Calculated properties

rutile SnO2 (P42/mnm), (001) surface, 8.0 Å film
functional: PET-OMat-S+D3(BJ) (machine-learned potential)
γ_surf: 2.14 J/m2

Ge7C (0 1 0) surface (Cm), 5.7 Å film
functional: PBE+D3
remark: doubtful: it includes the strain energy of another functional's geometry
γ_surf: 0.93 J/m2

CaRhSi (1 0 1) surface (Pnma)
functional: r²SCAN
γ_surf: 0.79 J/m2

ordered MgS0.5Se0.5 (1 1 0) surface (P4/mmm), 10.6 Å film
functional: SevenNet-l3i5 (machine-learned potential)
γ_surf: 0.27 J/m2

hafnium oxysulfide (0 0 1) surface (P2_13), 11.3 Å film
functional: LDA
remark: doubtful: it includes the strain energy of another functional's geometry
γ_surf: 1.96 J/m2

Ti3PbB (1 0 0) surface (Pm-3m)
functional: r2SCAN+rVV10
γ_surf: 1.95 J/m2

ZrBe2 (0001) surface (P6/mmm)
functional: r²SCAN
γ_surf: 2.25 J/m2

alpha-tantalum oxide phosphate (0 0 1) surface
functional: r2SCAN+rVV10
γ_surf: 0.82 J/m2

CoNiSi4 (11-20) surface (R-3m), 3.8 Å film
functional: PET-OMat-S (machine-learned potential)
γ_surf: 1.45 J/m2

La2Sb (1 0 0) surface (I4/mmm), 4.6 Å film
functional: PBE
remark: doubtful: it includes the strain energy of another functional's geometry
γ_surf: 0.87 J/m2

GaThTe (0 0 1) surface (P4/nmm)
functional: r2SCAN+rVV10
γ_surf: 0.57 J/m2

CsLaCdN2 (1 0 0) surface (Cmc2_1), 5.6 Å film
functional: PBE
remark: doubtful: it includes the strain energy of another functional's geometry
γ_surf: 0.80 J/m2

ordered Ga0.75Al0.25N (11-20) surface (P3m1), 7.9 Å film
functional: rev-vdW-DF2
remark: doubtful: it includes the strain energy of another functional's geometry
γ_surf: 2.10 J/m2

IrCoGeSi (0 0 1) surface (P2_1), 4.7 Å film
functional: r²SCAN
γ_surf: 1.37 J/m2

CsRh2Se2 (1 0 1) surface (I4/mmm)
functional: PBE
γ_surf: 0.19 J/m2

CsRu2As2 (0 0 1) surface (I4/mmm)
functional: r2SCAN+rVV10
γ_surf: 0.49 J/m2

HfAuGa (10-12) surface (P-6m2)
functional: r²SCAN
γ_surf: 1.66 J/m2

sodium hexachlorotitanate(IV) (P-31m), (0001) face
functional: r2SCAN+rVV10
γ_surf: 0.08 J/m2

CoNiAs2 (0 0 1) surface (Pnnm), 7.2 Å film
functional: CHGNet 0.3.0 (machine-learned potential)
γ_surf: 0.82 J/m2

BaLu2Rh6 (P-3m1), (0001) surface
functional: PBE
γ_surf: 0.53 J/m2

GaAlPSb (11-20) surface (R3m), 4.1 Å film
functional: PET-OMAD-S (machine-learned potential)
γ_surf: 0.57 J/m2

Si31P (4 1 1) surface (I-43m)
functional: r²SCAN
γ_surf: 1.58 J/m2

Zr2Au (1 0 0) surface (I4/mmm), 6.6 Å film
functional: r²SCAN
γ_surf: 1.81 J/m2

ordered Ge0.5Si0.5O2 (1 1 0) surface (I4_1md), 4.3 Å film
functional: MACE-MPA-0 (machine-learned potential)
γ_surf: 0.85 J/m2